First-principles data

[DFT (PBEsol)] CaZrB₄ [P6/mmm, No. 191]: net magnetic moment μ = 0.00 Bohr magnetons per atom